DFT results

At the DFT (r2SCAN) level, Sc5NiAl4 (P4/mmm) shows a volume of the unit cell (Z = 1) of 184.6 Å³.
At the r²SCAN+rVV10 level, RbAu2NbS4 (I222) shows a volume of the unit cell (16 atoms) of 420.8 Å³.
At the revPBE+D3 level, B1 RbH shows a volume of the unit cell (8 atoms) of 214.9 Å³.
According to DFT (PBEsol), CuCNTe (R3m) has a volume of the unit cell (hexagonal axes, Z = 3) of 273.9 Å³.
According to DFT (r2SCAN), Pr4Ni3Ga (Pmm2) has a volume of the unit cell of 187.0 Å³ and a number of formula units Z of 1.
At the r²SCAN+U level, BaSm2NiO5 (Immm) shows a volume of the unit cell (18 atoms) of 259.0 Å³ and a volume per atom of 14.39 Å³.
At the DFT (PBEsol) level, Ti3SeS2 (Cm) shows a volume of the unit cell (12 atoms) of 180.5 Å³ and a volume per atom of 15.04 Å³.
According to r²SCAN+D3(BJ), ZrTi3Se8 (R-3m) has a volume of the unit cell (hexagonal axes, 36 atoms) of 844.3 Å³ and a volume per atom of 23.45 Å³.